Task: estimate the r2SCAN+U result for Na2SrCoV2O8 (P21/c, No. 14).
Answer: net magnetization 0.21 μ_B/atom

Q: What does r2SCAN give for CaRh6As4 (P-6m2, No. 187)?
A: The r.m.s. amplitude of thermal vibration of Ca along the c-axis at T = 298 K is 0.077 Å, the √⟨u_⊥c²⟩ of Ca at 298 K is 0.093 Å, the r.m.s. amplitude of thermal vibration of Rh along the c-axis at T = 298 K is 0.081 Å, the √⟨u_⊥c²⟩ of Rh at 298 K is 0.072 Å, the r.m.s. amplitude of thermal vibration of As along the c-axis at T = 298 K is 0.070 Å and the √⟨u_⊥c²⟩ of As at 298 K is 0.067 Å.

Q: What does r2SCAN+rVV10 give for C16H14CoN2O5 (P-1, No. 2)?
A: The electron effective mass m* is 8.30 m0.

Q: What does r2SCAN+SOC give for C18H11BrCl2N2O (P-1, No. 2)?
A: The SOC-induced valence-band spin splitting is 0.00 meV, the spin-splitting parameter α of the valence band is 0.00 eV Å, the conduction-band spin splitting Δ_c is 0.00 meV and the conduction-band spin-splitting coefficient α is 0.00 eV Å.

Task: estimate the r2SCAN result for BiOF (Pnma).
Answer: Bi 6s orbital occupancy per atom 1.8, DOS-weighted average of E − E_VBM over occupied Bi 6s states -7.79 eV, Bi 6p orbital occupancy per atom 1.2, DOS-weighted average of E − E_VBM over occupied Bi 6p states -3.34 eV, O 2p orbital occupancy per atom 5.0 and DOS-weighted average of E − E_VBM over occupied O 2p states -1.93 eV

Q: What does r2SCAN give for Rh2HfGe (I4/mmm, No. 139)?
A: The ρλ along the worst axis is 74.3 ×10⁻¹⁶ Ω m².

Q: What does r2SCAN+rVV10 give for Si2Te (Cmcm, No. 63) (at 4 GPa) (remark: without LO-TO splitting)?
A: The top zone-centre optical mode is 523 cm^-1.

Task: estimate the r2SCAN+rVV10 result for Sr2IrN (I-42d, No. 122).
Answer: E_f -0.58 eV per atom

Task: estimate the r2SCAN+U result for Ti2VO4 (Fdd2, No. 43).
Answer: Ti 3d orbital occupancy per atom 2.2, DOS-weighted average of E − E_VBM over occupied Ti 3d states -3.67 eV, V 3d orbital occupancy per atom 3.5, DOS-weighted average of E − E_VBM over occupied V 3d states -1.75 eV, O 2p orbital occupancy per atom 5.0 and DOS-weighted average of E − E_VBM over occupied O 2p states -5.54 eV

Task: estimate the r2SCAN result for Ti3CoIr2Ga2Al (Amm2, No. 38).
Answer: elastic stiffness C44 78.9 GPa, elastic stiffness C55 93.7 GPa and elastic stiffness C66 90.7 GPa

Task: estimate the HSE06 result for a La atom occupying a Ca lattice site in Ca2Pt3CuGa4 (P-4m2, No. 115) (1 in 8).
Answer: DOS near E_F (about ±0.4 eV) 0.391 states/eV per atom

Task: estimate the r2SCAN+U result for olivine LiFePO4 (at 300 K).
Answer: cutoff frequency for 50% of the phonon heat transport in 100 nm grains 93 cm^-1 and cutoff frequency for 90% of the phonon heat transport in 100 nm grains 233 cm^-1